First-principles data

We ran r2SCAN+rVV10 on BaSr3Ir in Cmc21 and found that its net magnetic moment μ is 0.06 Bohr magnetons per atom.
When CeNi2Al3 in P6/mmm is calculated with BEEF-vdW, the enthalpy of formation is -0.61 eV atom⁻¹.
When Mg5InSn3 in No. 193 is calculated with r²SCAN, the worst-axis ρ_0λ is 22.0 ×10⁻¹⁶ Ω m².
When PuMg2As2 in No. 164 is calculated with r²SCAN, the net magnetic moment μ is 1.20 Bohr magnetons per atom.
When BiTa7O19 in P-6c2 is calculated with r²SCAN, the m_e* is 3.90 m_e.
When ZnInNO in No. 26 is calculated with r2SCAN+D4, the calculated energy gap is 0.23 eV.
We ran r²SCAN on ordered Au2In0.5Al0.5 in No. 12 and found that its enthalpy of formation is -0.21 eV atom⁻¹.
We ran EAM (force field) on NiAg8 in No. 139 and found that its atomic volume is 16.6 Å³/atom.